Calculated properties

compound  space group  theory  volume of the unit cell (8 atoms) [Å³]
LaRh  Cmcm  HSE  186.2